Computed values

Within DFT (r2SCAN), thortveitite (Sc2Si2O7) (space group C2/m) is found to have a mean separation ⟨d⟩ between scandium and its 6 closest neighbors of 2.131 Å.